Computed values

crystal & space group & method & result \\
\hline
CuAu-ordered GaAlN2 & P-4m2 & DFT-r2SCAN & conventional cell volume (4 atoms) 43.64 Å³ \\
Ta3Nb3Sn2 & Pmm2 & DFT-PBEsol & unit cell volume 145.5 Å³; number of atoms in the cell 8 \\
tetragonal Ca15CoS16 & I4/mmm, no. 139 & DFT-r2SCAN & cell volume V 1447 Å³; number of atoms in the cell 64; volume per atom 22.61 Å³ \\
NaCl-type lanthanum bismuthide & - & DFT-r2SCAN & cell volume (Z = 4) 295.7 Å³ \\
wurtzite gallium arsenide & P63mc, no. 186 & MACE-MPA-0+D3(BJ) (machine-learned potential) & cell volume V (Z = 2) 91.77 Å³ \\
rhombohedral CrTiSiN & R3m, no. 160 & DFT-PBEsol & unit cell volume (hexagonal axes) 135.7 Å³; number of atoms in the cell 12 \\
monoclinic Ba4SnSiSe8 & Pm, no. 6 & MACE-MPA-0 (machine-learned potential) & volume of the unit cell 463.5 Å³; number of atoms in the cell 14; volume per atom 33.10 Å³ \\
Hf6AlInP2 & Amm2 & DFT-r2SCAN & unit cell volume (20 atoms) 404.2 Å³ \\
orthorhombic CoIn2GaO6 & Amm2, no. 38 & DFT-r2SCAN & conventional cell volume (Z = 2) 229.8 Å³; volume per atom 11.49 Å³ \\
monoclinic KSb5S8 & Pc, no. 7 & DFT-PBE & unit cell volume (56 atoms) 1571 Å³ \\
monoclinic Pd13Ga5 & C2/m, no. 12 & DFT-PBE & unit cell volume (36 atoms) 543.2 Å³ \\
orthorhombic ScHfIr & Pnma, no. 62 & DFT-r2SCAN & volume of the conventional unit cell 240.1 Å³; number of formula units Z 4 \\
Co6Ga5Ge & Cmmm & DFT-r2SCAN & volume of the unit cell (Z = 2) 280.6 Å³; volume per atom 11.69 Å³ \\
orthorhombic Ru2Ni3Al3Si2 & Amm2, no. 38 & PET-MAD-S 1.6 (machine-learned potential) & conventional cell volume 240.3 Å³; number of atoms in the cell 20 \\
monoclinic CoMo2Si2 & C2/m, no. 12 & DFT-r2SCAN & unit cell volume (Z = 4) 263.1 Å³ \\
zircon-type lutetium orthovanadate & I41/amd, no. 141 & DFT-PBEsol & unit cell volume (24 atoms) 304.7 Å³ \\